[r²SCAN] Hf4CdGaN2 [P-6m2, hexagonal]: volume of the unit cell = 127.7 Å³, number of atoms in the cell = 8, volume per atom = 15.97 Å³